{"formula": "Sc3Rh4Zn", "sg": "R-3m", "xc": "r²SCAN", "crystallographic density Dx [g/cm3]": 8.13, "energy above the convex hull of competing phases [meV per atom]": 5, "E_coh [eV per atom]": 5.38, "DOS at EF [per eV per atom]": 0.27}
{"formula": "Rb2Pu2O7", "sg": "Imma", "xc": "HSE", "calculated band gap [eV]": 2.24}